Computed values

LDA predicts that Mn2FeAs (space group F-43m) (remark: other calculations of this phase find no net moment) has a magnetic moment of 2.98 μB/formula unit.
r2SCAN predicts that K2SiP2 (space group Ibam) has a magnetic moment of 0.00 μB/formula unit.
PBE gives TaNiAl (space group F-43m) a magnetic moment of 0.00 μB/formula unit.
HSE06 predicts that zinc-blende ZnS has a magnetic moment of 0.00 μB/formula unit.
r2SCAN gives WNi6Cu (space group P4/mmm) a magnetic moment of 0.41 μB/formula unit.
PBEsol gives ScPt8 (space group I4/mmm) a magnetic moment of 0.00 μB/formula unit.
r2SCAN gives sodium metatantalate (space group R-3) a magnetic moment of 0.00 μB/formula unit.
r2SCANh gives Ag7Ga8MoTe4S12 (space group P1) a magnetic moment of 0.00 μB/formula unit.
r2SCAN predicts that Ga2AlN3 (space group Imm2) has a magnetic moment of 0.00 μB/formula unit.
PBE predicts that ThGa (space group I41/amd) has a magnetic moment of 0.00 μB/formula unit.
HSEsol gives ErVO3 (space group Pm-3m) (remark: doubtful; another spin order may be lower) a magnetic moment of 1.0 μB/formula unit.
r2SCAN gives K5NaLiAl3Ge2O12 (space group P1) a magnetic moment of 0.00 μB/formula unit.